crystal, space group, method, result
Ga8N2As3PSb2, C2, hybrid DFT (HSE06), volume of the conventional unit cell 643.9 Å³; number of atoms in the cell 32
Mn2Co5Pt, P4mm, DFT-PBEsol, unit cell volume (Z = 1) 93.71 Å³; volume per atom 11.71 Å³
Si2B2O7, P-31m, DFT (r2SCAN), unit cell volume 96.47 Å³; number of formula units Z 1
CoAu5In4, Cm, DFT-PBEsol, cell volume V 392.0 Å³; number of formula units Z 2
La8IrCu2, C2/m, DFT (r2SCAN), unit-cell volume (Z = 2) 652.7 Å³; volume per atom 29.67 Å³
Mg2BeTe3, Cc, DFT (r2SCAN), unit cell volume (Z = 4) 712.0 Å³
Ga4VO8, C2/m, hybrid DFT (HSE06), volume of the conventional unit cell (26 atoms) 285.7 Å³
La12Sn4C3, Im-3m, DFT (r2SCAN), unit cell volume (Z = 2) 1123 Å³
OsGeP4, C2/c, DFT (r2SCAN), unit-cell volume 391.7 Å³; number of formula units Z 4
TiCo8, C2/m, MACE-MPA-0 (machine-learned potential), cell volume V (Z = 2) 204.5 Å³; volume per atom 11.36 Å³
SrMgAu2Ga2, P-3m1, hybrid DFT (HSE06), conventional cell volume 130.1 Å³; number of formula units Z 1; volume per atom 21.68 Å³
diantimony trioxide, P6_3, DFT-PBE, unit cell volume (Z = 4) 759.8 Å³